Simulation summary

Task: estimate the r2SCAN+U result for VCsP₂O₇ in P2₁/c.
Answer: C11 101 GPa, C12 41.2 GPa, C13 34.9 GPa, C22 115 GPa, C23 27.5 GPa and C33 150 GPa

Q: What does DFT (r2SCAN) give for BaMgAu in P-62m (-1.5% uniaxial strain along [11-20]) (remark: doubtful: the cells may differ in a second way, such as a distortion that only some of them made, so their differences needn't come from the stated change)?
A: The average DOS within approximately ±0.2 eV of the Fermi level is 0.690 states/eV per atom.

Task: estimate the DFT (r2SCAN) result for TlPt₅ in Cmmm.
Answer: volume per atom 16.3 A^3/atom

Q: What does HSE06 + SOC give for electrons in MgZnPtO4 in Imma?
A: The Seebeck coefficient S at room temperature and doping concentration 1e+18 cm⁻³ is -404 μV K⁻¹, the Seebeck coefficient S at room temperature and doping concentration 1e+19 cm⁻³ is -213 μV K⁻¹, the Seebeck coefficient S at room temperature and doping concentration 1e+20 cm⁻³ is -78 μV K⁻¹ and the Seebeck coefficient S at room temperature and doping concentration 1e+21 cm⁻³ is -56 μV K⁻¹.

Q: What does BEEF-vdW give for Sr2Zn4Ga3Ge in C222?
A: The average DOS within approximately ±0.4 eV of the Fermi level is 0.361 states/eV per atom.

Task: estimate the DFT (r2SCAN) result for ZnCdMg₃₀O₃₂ in P4/mmm.
Answer: average Mg Bader charge 1.74 e, average Cd Bader charge 1.21 e, average Zn Bader charge 1.31 e and average O Bader charge -1.71 e

Task: estimate the r2SCAN+U result for Co-1212 (CoCu₂YSr₂O₇).
Answer: c-axis electron effective mass 0.74 m0 and electron effective mass along b 0.74 m0

Task: estimate the DFT (r2SCAN) result for RbMnBeAs2 in I-4m2.
Answer: magnetisation μ_0M 0.41 T and DOS spin polarization at E_F 100 %